compound & symmetry & method & remark & result \\
\hline
Sr$_4$Ge$_3$O$_{10}$ & I4/mmm, No. 139 & r2SCAN meta-GGA & - & unit-cell volume (Z = 2) 401.2 Å³ \\
YPt2In2 & P-3m1 & r2SCAN meta-GGA & - & unit cell volume (Z = 1) 108.5 Å³ \\
intermetallic Ti$_5$In$_4$Al & P4/mmm, No. 123 & GGA-PBEsol & - & volume of the unit cell 178.9 Å³; number of formula units Z 1 \\
Fr$_2$NiH$_4$ (francium nickel hydride) & I4/mmm, No. 139 & GGA-PBEsol & - & volume of the conventional unit cell (Z = 2) 322.0 Å³; volume per atom 23.00 Å³ \\
orthorhombic Al$_{4}$C$_{2}$MnV$_{3}$Y$_{2}$ & Fmmm & GGA-PBEsol & not the ground state & conventional cell volume 723.2 Å³; number of formula units Z 4; volume per atom 15.07 Å³ \\
KNaCl$_2$ (potassium sodium chloride) & Imma, No. 74 & r2SCAN+rVV10 & - & unit cell volume 839.0 Å³; number of formula units Z 8 \\
Fr$_2$NpO$_4$ (francium neptunium oxide) & I4/mmm, No. 139 & r2SCAN meta-GGA & - & unit cell volume (14 atoms) 300.3 Å³ \\
RuGe (ruthenium germanide) & Pm-3m, No. 221 & MS2 & - & unit cell volume (Z = 1) 26.99 Å³ \\
Sn$_7$Ge$_3$ (tin germanide) & P-1, No. 2 & r2SCAN meta-GGA & - & cell volume V (20 atoms) 626.6 Å³; volume per atom 31.33 Å³ \\
Y$_2$InTaO$_7$ (yttrium indium tantalum oxide) & Ama2, No. 40 & GGA-PBEsol & - & volume of the conventional unit cell 562.3 Å³; number of formula units Z 4 \\
Sn$_4$As$_3$ (tin arsenide) & R-3m, No. 166 & GGA-PBE & - & unit cell volume (hexagonal axes) 548.7 Å³; number of formula units Z 3; volume per atom 26.13 Å³ \\
InGa$_2$AlO$_6$ (indium gallium aluminum oxide) & C2/c, No. 15 & HSEsol & - & unit cell volume 430.4 Å³; number of formula units Z 4 \\
ZnSbSe & R3m & r2SCAN+D4 & - & volume of the conventional unit cell (hexagonal axes) 470.5 Å³; number of formula units Z 6; volume per atom 26.14 Å³ \\
Si2Te3S & Cm & optPBE-vdW & - & unit cell volume 416.7 Å³; number of formula units Z 2 \\
CsDyZnTe$_3$ (cesium dysprosium zinc telluride) & Cmcm, No. 63 & rev-vdW-DF2 & - & volume of the unit cell (Z = 4) 849.4 Å³; volume per atom 35.39 Å³ \\
AlGa$_2$AsSb$_2$ & Imm2, No. 44 & GGA-PBE & - & unit-cell volume (Z = 2) 334.3 Å³ \\